First-principles data

hybrid DFT (HSE06) gives Sr$_2$CuO$_4$ (No. 139) a density of states within about 0.2 eV of the Fermi level of 0.096 states/eV per atom. DFT (r2SCAN) predicts that VPt$_2$S$_6$ (No. 12) (remark: doubtful: the run may have ended in a false, metastable or unconverged electronic or spin state) has a density of states within about 0.2 eV of the Fermi level of 0.312 states/eV per atom, a spin polarisation near the Fermi level of 67.51 % and a largest spin moment on one atom of 1.149 μB. vdW-DF2 predicts that Lu5In (P4/mmm) (on the lattice of Y5In) has a density of states within about 0.2 eV of the Fermi level of 1.391 states/eV per atom. DFT-PBEsol predicts that CoPd$_2$NiSi$_4$ (No. 6) has a density of states within about 0.2 eV of the Fermi level of 0.262 states/eV per atom.